Calculations on TaNbO4 (P21/c) with MACE-MPA-0 (machine-learned potential) yield a conventional cell volume of 133.8 Å³ and a number of atoms in the cell of 12. Calculations on AgInTe₂ (silver indium telluride) (I4̄2d) with DFT (PBEsol) yield a unit-cell volume of 528.1 Å³, a number of atoms in the cell of 16 and a volume per atom of 33.01 Å³. With DFT (LDA), we obtain for PdFeHf₂Sb₂ (I4̄2d) a volume of the conventional unit cell of 455.5 Å³ and a number of formula units Z of 4. With PET-OMat-S (machine-learned potential), we obtain for ZrNbPd12Sb2 (I4/mmm) a unit-cell volume (Z = 2) of 523.7 Å³ and a volume per atom of 16.36 Å³.